Ba2HfO4 [No. 55], electrons as charge carriers by r²SCAN + spin-orbit coupling -> S (900 K, doping 1e+18 cm⁻³) -587 μV K⁻¹, S (900 K, doping 1e+19 cm⁻³) -389 μV K⁻¹, S (900 K, doping 1e+20 cm⁻³) -201 μV K⁻¹, S (900 K, doping 1e+21 cm⁻³) -76 μV K⁻¹